Computed values

At the r2SCAN+U level, K3U2ZrO9 (P3m1) shows a zz component of the Zr electric-field-gradient tensor in its principal axis system of 0.49 ×10²¹ V/m², an asymmetry parameter of the electric field gradient at Zr of 0.00, an absolute value of the nuclear quadrupole coupling constant of zirconium of 2.07 MHz and a highest Zr NQR frequency of 0.621 MHz.
According to DFT (r2SCAN), CeIr3Si2 (Imma) has a zz component of the Si electric-field-gradient tensor in its principal axis system of -2.87 ×10²¹ V/m² and an asymmetry parameter of the electric field gradient at Si of 0.84.
According to DFT (r2SCAN), Sc5Co2Ga (I4/mcm) has a zz component of the Co electric-field-gradient tensor in its principal axis system of -5.65 ×10²¹ V/m², an asymmetry parameter of the electric field gradient at Co of 0.17, an absolute value of the nuclear quadrupole coupling constant of cobalt of 57.4 MHz, a highest Co NQR frequency of 12.3 MHz, a zz component of the Ga electric-field-gradient tensor in its principal axis system of 0.39 ×10²¹ V/m² and an asymmetry parameter of the electric field gradient at Ga of 0.65.
According to DFT (r2SCAN), Mo3Ni (Cmmm) has a zz component of the Ni electric-field-gradient tensor in its principal axis system of -0.45 ×10²¹ V/m², an asymmetry parameter of the electric field gradient at Ni of 0.86, an absolute value of the nuclear quadrupole coupling constant of nickel of 1.78 MHz and a highest Ni NQR frequency of 0.993 MHz.
According to r2SCAN+U+rVV10, LiMn5I12 (C2/m) has a zz component of the Li electric-field-gradient tensor in its principal axis system of 0.00 ×10²¹ V/m².
According to r2SCAN+rVV10, Cs3Dy2YS6 (C2/m) has a zz component of the Y electric-field-gradient tensor in its principal axis system of 2.38 ×10²¹ V/m² and an asymmetry parameter of the electric field gradient at Y of 0.01.
At the DFT (r2SCAN) level, Na2Hg(SO4)2 (C2/c) shows a zz component of the Na electric-field-gradient tensor in its principal axis system of 0.62 ×10²¹ V/m², an asymmetry parameter of the electric field gradient at Na of 0.87, an absolute value of the nuclear quadrupole coupling constant of sodium of 1.55 MHz, a highest Na NQR frequency of 0.868 MHz, a zz component of the S electric-field-gradient tensor in its principal axis system of 1.14 ×10²¹ V/m² and an asymmetry parameter of the electric field gradient at S of 0.98.
According to r2SCAN+U, CuRuF6 (P-1) has a zz component of the Cu electric-field-gradient tensor in its principal axis system of -23.4 ×10²¹ V/m², an asymmetry parameter of the electric field gradient at Cu of 0.18, an absolute value of the nuclear quadrupole coupling constant of copper of 124 MHz, a highest Cu NQR frequency of 62.5 MHz, a zz component of the Ru electric-field-gradient tensor in its principal axis system of 15.0 ×10²¹ V/m² and an asymmetry parameter of the electric field gradient at Ru of 0.24.
According to DFT (r2SCAN), Sc5Ga3Al (P6_3/mcm) has a zz component of the Ga electric-field-gradient tensor in its principal axis system of -6.30 ×10²¹ V/m², an asymmetry parameter of the electric field gradient at Ga of 0.01, an absolute value of the nuclear quadrupole coupling constant of gallium of 26.1 MHz, a highest Ga NQR frequency of 13.0 MHz, a zz component of the Al electric-field-gradient tensor in its principal axis system of -0.54 ×10²¹ V/m² and an asymmetry parameter of the electric field gradient at Al of 0.00.
At the DFT (r2SCAN) level, Co8Zn (I4/mmm) shows a zz component of the Zn electric-field-gradient tensor in its principal axis system of -0.41 ×10²¹ V/m², an asymmetry parameter of the electric field gradient at Zn of 0.00, an absolute value of the nuclear quadrupole coupling constant of zinc of 1.21 MHz and a highest Zn NQR frequency of 0.363 MHz.
At the DFT (r2SCAN) level, Mg5Au4Zn (P4/mmm) shows a zz component of the Zn electric-field-gradient tensor in its principal axis system of 0.09 ×10²¹ V/m², an asymmetry parameter of the electric field gradient at Zn of 0.00, an absolute value of the nuclear quadrupole coupling constant of zinc of 0.277 MHz and a highest Zn NQR frequency of 0.083 MHz.
At the r2SCAN+rVV10 level, ordered Mg0.25Cd0.75Te (P-43m) shows a zz component of the Mg electric-field-gradient tensor in its principal axis system of 0.00 ×10²¹ V/m², a zz component of the Cd electric-field-gradient tensor in its principal axis system of 0.51 ×10²¹ V/m², an asymmetry parameter of the electric field gradient at Cd of 0.00, a zz component of the Te electric-field-gradient tensor in its principal axis system of -9.21 ×10²¹ V/m² and an asymmetry parameter of the electric field gradient at Te of 0.00.
According to r2SCAN+rVV10, Y5GeTe5 (C2/m) has a zz component of the Ge electric-field-gradient tensor in its principal axis system of 4.29 ×10²¹ V/m², an asymmetry parameter of the electric field gradient at Ge of 0.14, an absolute value of the nuclear quadrupole coupling constant of germanium of 20.3 MHz and a highest Ge NQR frequency of 3.39 MHz.
At the DFT (r2SCAN) level, VMnCo2 (P4/mmm) shows a zz component of the V electric-field-gradient tensor in its principal axis system of 0.52 ×10²¹ V/m², an asymmetry parameter of the electric field gradient at V of 0.00, an absolute value of the nuclear quadrupole coupling constant of vanadium of 0.656 MHz, a highest V NQR frequency of 0.141 MHz, a zz component of the Mn electric-field-gradient tensor in its principal axis system of -2.18 ×10²¹ V/m² and an asymmetry parameter of the electric field gradient at Mn of 0.00.
According to DFT (r2SCAN), LaBi2O4Br (P4/mmm) has a zz component of the Br electric-field-gradient tensor in its principal axis system of 0.57 ×10²¹ V/m², an asymmetry parameter of the electric field gradient at Br of 0.00, an absolute value of the nuclear quadrupole coupling constant of bromine of 4.26 MHz and a highest Br NQR frequency of 2.13 MHz.
At the r2SCAN+rVV10 level, Ag2SbTe3 (Immm) shows a zz component of the Sb electric-field-gradient tensor in its principal axis system of -5.57 ×10²¹ V/m², an asymmetry parameter of the electric field gradient at Sb of 0.11, an absolute value of the nuclear quadrupole coupling constant of antimony of 73.1 MHz and a highest Sb NQR frequency of 21.9 MHz.
According to DFT (r2SCAN), RuPd2Pt8 (C2/m) has a zz component of the Ru electric-field-gradient tensor in its principal axis system of -1.18 ×10²¹ V/m², an absolute value of the nuclear quadrupole coupling constant of ruthenium of 13.1 MHz, a highest Ru NQR frequency of 3.90 MHz and an asymmetry parameter of the electric field gradient at Pd of 1.
According to DFT (r2SCAN), LuAg5F8 (I-4) has a zz component of the Lu electric-field-gradient tensor in its principal axis system of -2.58 ×10²¹ V/m², an asymmetry parameter of the electric field gradient at Lu of 0.00, an absolute value of the nuclear quadrupole coupling constant of lutetium of 218 MHz and a highest Lu NQR frequency of 46.7 MHz.
According to r2SCAN+rVV10, BiTeSe (C2/m) has a zz component of the Se electric-field-gradient tensor in its principal axis system of 20.1 ×10²¹ V/m² and an asymmetry parameter of the electric field gradient at Se of 0.12.
At the r2SCAN+rVV10 level, C8H7Co2O6P (Cc) shows a zz component of the P electric-field-gradient tensor in its principal axis system of -2.63 ×10²¹ V/m² and an asymmetry parameter of the electric field gradient at P of 0.72.
According to DFT (r2SCAN), CaAg2F4 (Cmmm) has a zz component of the Ag electric-field-gradient tensor in its principal axis system of 2.52 ×10²¹ V/m², an asymmetry parameter of the electric field gradient at Ag of 0.21, a zz component of the Ca electric-field-gradient tensor in its principal axis system of 2.87 ×10²¹ V/m², an asymmetry parameter of the electric field gradient at Ca of 0.70, an absolute value of the nuclear quadrupole coupling constant of calcium of 2.83 MHz and a highest Ca NQR frequency of 0.575 MHz.
According to DFT (r2SCAN), BaSr2Mg2Ga2 (R-3m) has a zz component of the Ba electric-field-gradient tensor in its principal axis system of -3.44 ×10²¹ V/m², an asymmetry parameter of the electric field gradient at Ba of 0.00, an absolute value of the nuclear quadrupole coupling constant of barium of 19.7 MHz, a highest Ba NQR frequency of 9.83 MHz, a zz component of the Sr electric-field-gradient tensor in its principal axis system of 3.42 ×10²¹ V/m² and an asymmetry parameter of the electric field gradient at Sr of 0.00.
At the r2SCAN+rVV10 level, ZnIn2Te2S2 (C2) shows a zz component of the Zn electric-field-gradient tensor in its principal axis system of -1.69 ×10²¹ V/m², an asymmetry parameter of the electric field gradient at Zn of 0.48, an absolute value of the nuclear quadrupole coupling constant of zinc of 5.00 MHz, a highest Zn NQR frequency of 1.44 MHz, a zz component of the Te electric-field-gradient tensor in its principal axis system of -27.7 ×10²¹ V/m² and an asymmetry parameter of the electric field gradient at Te of 0.46.
At the DFT (r2SCAN) level, LaPdAg (Pmma) shows a zz component of the La electric-field-gradient tensor in its principal axis system of 3.99 ×10²¹ V/m², an asymmetry parameter of the electric field gradient at La of 0.86, an absolute value of the nuclear quadrupole coupling constant of lanthanum of 19.9 MHz, a highest La NQR frequency of 3.93 MHz, a zz component of the Pd electric-field-gradient tensor in its principal axis system of 10.5 ×10²¹ V/m² and an asymmetry parameter of the electric field gradient at Pd of 0.24.